Simulation summary

crystal  space group  theory  result
VFe6Rh  P4/mmm  r2SCAN + spin-orbit coupling  MAE density 0.11 MJ/m³; magnetic anisotropy energy (MAE) 0.0095 meV per magnetic atom; magnetocrystalline anisotropy field μ₀H_A 0.16 T; magnetic hardness parameter κ 0.21; upper limit of the energy product 197 kJ/m³; magnetization due to electron spin 1.75 T
TaFe3B2  P6/mmm  r2SCAN + spin-orbit coupling  MAE density -3.03 MJ/m³; magnetic anisotropy energy (MAE) -0.39 meV per magnetic atom
MnPd2  Pnma  r2SCAN + spin-orbit coupling  MAE density 0.37 MJ/m³; magnetic anisotropy energy (MAE) 0.10 meV per magnetic atom
CuMnRhSe4  Imma  r2SCAN + spin-orbit coupling  MAE density 0.14 MJ/m³; magnetic anisotropy energy (MAE) 0.12 meV per magnetic atom; magnetocrystalline anisotropy field μ₀H_A 1.3 T; magnetic hardness parameter κ 1.61; upper limit of the energy product 13 kJ/m³; magnetization due to electron spin 0.26 T
ScFeGa5  P4/mmm  r2SCAN + spin-orbit coupling  MAE density -0.23 MJ/m³; magnetic anisotropy energy (MAE) -0.16 meV per magnetic atom
Ta3Fe8Ga  P3m1  r2SCAN + spin-orbit coupling  MAE density 1.35 MJ/m³; magnetocrystalline anisotropy field μ₀H_A 2.9 T; magnetic hardness parameter κ 1.12; upper limit of the energy product 269 kJ/m³; magnetization due to electron spin 1.16 T
CaFe3Ge2  P63/mmc  r2SCAN + spin-orbit coupling  MAE density 0.74 MJ/m³; magnetic anisotropy energy (MAE) 0.15 meV per magnetic atom; magnetocrystalline anisotropy field μ₀H_A 2.3 T; magnetic hardness parameter κ 1.19; upper limit of the energy product 130 kJ/m³; magnetization due to electron spin 0.81 T
CoNi2  Cm  r2SCAN + spin-orbit coupling  MAE density 1.03 MJ/m³; magnetic anisotropy energy (MAE) 0.068 meV per magnetic atom; magnetocrystalline anisotropy field μ₀H_A 2.1 T; magnetic hardness parameter κ 0.94; upper limit of the energy product 294 kJ/m³; magnetization due to electron spin 1.22 T
Zr2FeIr2CuAl2  P-4m2  r2SCAN + spin-orbit coupling  MAE density 2.09 MJ/m³; magnetic anisotropy energy (MAE) 1.6 meV per magnetic atom
FrFeMo2O8  P-3  r2SCAN + spin-orbit coupling  MAE density -0.15 MJ/m³; magnetic anisotropy energy (MAE) -0.22 meV per magnetic atom
AgZnCrF6  P-31c  r2SCAN + spin-orbit coupling  MAE density 0.037 MJ/m³; magnetic anisotropy energy (MAE) 0.028 meV per magnetic atom; magnetization due to electron spin 0.28 T
barium manganese niobate  P-3m1  r2SCAN + spin-orbit coupling  MAE density 0.0067 MJ/m³
HfTa3Fe8  R3m  r2SCAN + spin-orbit coupling  MAE density -1.72 MJ/m³; magnetic anisotropy energy (MAE) -0.22 meV per magnetic atom; magnetization due to electron spin 1.12 T
Hf2VMn3  R-3m  r2SCAN + spin-orbit coupling  MAE density 7.26 MJ/m³; magnetocrystalline anisotropy field μ₀H_A 39 T; magnetic hardness parameter κ 6.53; upper limit of the energy product 43 kJ/m³; magnetization due to electron spin 0.46 T
LaFeCoAs2  I-4m2  r2SCAN + spin-orbit coupling  MAE density 1.27 MJ/m³; magnetic anisotropy energy (MAE) 0.36 meV per magnetic atom
NiRh2  Immm  r2SCAN + spin-orbit coupling  MAE density 1.85 MJ/m³; magnetic anisotropy energy (MAE) 0.15 meV per magnetic atom; magnetocrystalline anisotropy field μ₀H_A 9.1 T; magnetic hardness parameter κ 2.99; upper limit of the energy product 52 kJ/m³; magnetization due to electron spin 0.51 T
RhPdPt2  P4/mmm  r2SCAN + spin-orbit coupling  MAE density 6.17 MJ/m³; magnetic anisotropy energy (MAE) 2.3 meV per magnetic atom; magnetocrystalline anisotropy field μ₀H_A 35 T; magnetic hardness parameter κ 6.22; upper limit of the energy product 40 kJ/m³; magnetization due to electron spin 0.45 T
Fe5Cu  Cmmm  r2SCAN + spin-orbit coupling  MAE density 0.12 MJ/m³; magnetic anisotropy energy (MAE) 0.011 meV per magnetic atom; magnetocrystalline anisotropy field μ₀H_A 0.14 T; magnetic hardness parameter κ 0.17; upper limit of the energy product 225 kJ/m³; magnetization due to electron spin 2.23 T
Sr3Ir2O9  R-3c  r2SCAN + spin-orbit coupling  MAE density 19.0 MJ/m³
SrFeRuGe2  I-4m2  r2SCAN + spin-orbit coupling  MAE density 0.48 MJ/m³; magnetic anisotropy energy (MAE) 0.28 meV per magnetic atom; magnetocrystalline anisotropy field μ₀H_A 4.1 T; magnetic hardness parameter κ 2.61; upper limit of the energy product 18 kJ/m³; magnetization due to electron spin 0.30 T
Sc3Co8Ge  R3m  r2SCAN + spin-orbit coupling  MAE density 0.19 MJ/m³; magnetic anisotropy energy (MAE) 0.024 meV per magnetic atom; magnetocrystalline anisotropy field μ₀H_A 0.60 T; magnetic hardness parameter κ 0.61; upper limit of the energy product 126 kJ/m³; magnetization due to electron spin 0.80 T
V4Mn5Si  P4/mmm  r2SCAN + spin-orbit coupling  MAE density -0.42 MJ/m³; magnetic anisotropy energy (MAE) -0.039 meV per magnetic atom; magnetization due to electron spin 0.37 T
Hf4MnCuP2  Pm  r2SCAN + spin-orbit coupling  MAE density 0.69 MJ/m³; magnetic anisotropy energy (MAE) 0.57 meV per magnetic atom; magnetocrystalline anisotropy field μ₀H_A 8.3 T; magnetic hardness parameter κ 4.48; upper limit of the energy product 9 kJ/m³; magnetization due to electron spin 0.21 T
Fe2Pt8Ag  C2/m  r2SCAN + spin-orbit coupling  MAE density 1.66 MJ/m³; magnetic anisotropy energy (MAE) 0.86 meV per magnetic atom; magnetocrystalline anisotropy field μ₀H_A 6.4 T; magnetic hardness parameter κ 2.22; upper limit of the energy product 84 kJ/m³; magnetization due to electron spin 0.65 T